r²SCAN gives NaTi<sub>2</sub>N<sub>3</sub> in No. 63 a cell volume of 292.6 Å³ and a number of formula units Z of 4.
r²SCAN predicts that LaVN3 in P1 has a cell volume (Z = 2) of 128.8 Å³.
PET-OMat-S (machine-learned potential) predicts that Mn<sub>2</sub>Co<sub>4</sub>AlSi in No. 166 has a cell volume (hexagonal axes, Z = 3) of 272.8 Å³.
r²SCAN predicts that Nb<sub>2</sub>WPd in No. 65 has a cell volume of 131.8 Å³ and a number of atoms in the cell of 8.
rev-vdW-DF2 gives B8 beryllium selenide a cell volume of 59.26 Å³ and a number of formula units Z of 2.
r²SCAN predicts that SrYCuSe<sub>3</sub> in No. 63 has a cell volume (24 atoms) of 588.1 Å³.
r²SCAN+rVV10 gives C3H7N3O3S in P21/c a cell volume (Z = 4) of 639.9 Å³.
HSE predicts that MoPtZn in No. 99 has a cell volume (Z = 2) of 88.87 Å³ and a volume per atom of 14.81 Å³.
LDA+SOC predicts that ordered Hg<sub>0.25</sub>Mg<sub>0.75</sub>Te in No. 38 has a cell volume of 519.4 Å³, a number of atoms in the cell of 16 and a volume per atom of 32.46 Å³.
r²SCAN predicts that CrTa<sub>4</sub>VB<sub>6</sub> in No. 10 has a cell volume of 133.6 Å³ and a number of atoms in the cell of 12.
PET-OMat-S (machine-learned potential) predicts that CaInSn in No. 194 has a cell volume (Z = 2) of 166.9 Å³ and a volume per atom of 27.82 Å³.
OFR2 predicts that Au<sub>2</sub>InSn<sub>2</sub>Sb in No. 115 has a cell volume of 148.4 Å³ and a number of formula units Z of 1.
GGA-PBE gives ordered InP<sub>0.25</sub>As<sub>0.5</sub>Sb<sub>0.25</sub> in No. 25 a cell volume (8 atoms) of 242.9 Å³.
r²SCAN gives SrHf2S4 in Cmcm a cell volume of 592.2 Å³ and a number of formula units Z of 4.
HSE predicts that CaAg<sub>2</sub>InS<sub>4</sub> in No. 121 has a cell volume of 356.2 Å³ and a number of atoms in the cell of 16.
rev-vdW-DF2 gives Al<sub>2</sub>Se<sub>5</sub> in No. 9 a cell volume (Z = 4) of 697.7 Å³ and a volume per atom of 24.92 Å³.
GGA-PBEsol predicts that BiTaO4 in Cmc21 has a cell volume of 330.7 Å³ and a number of atoms in the cell of 24.
r²SCAN+rVV10 predicts that SeO2 in P212121 has a cell volume of 171.7 Å³ and a number of formula units Z of 4.
r²SCAN gives Ba<sub>10</sub>N<sub>5</sub>ClF<sub>4</sub> in No. 166 a cell volume (hexagonal axes) of 1432 Å³ and a number of atoms in the cell of 60.
r²SCAN predicts that IrZn<sub>2</sub> in No. 225 has a cell volume (12 atoms) of 198.6 Å³.
GGA-PBE gives cubic PZO in No. 221 a cell volume of 73.33 Å³ and a number of atoms in the cell of 5.
PET-OMAD-S (machine-learned potential) predicts that Hg3BiI3 in Pm has a cell volume of 271.2 Å³, a number of formula units Z of 1 and a volume per atom of 38.74 Å³.
GGA-PBEsol predicts that tetragonal TiIr has a cell volume (2 atoms) of 29.19 Å³ and a volume per atom of 14.59 Å³.
r²SCAN gives Hf<sub>3</sub>Ta<sub>2</sub> in No. 166 a cell volume (hexagonal axes) of 304.1 Å³, a number of atoms in the cell of 15 and a volume per atom of 20.27 Å³.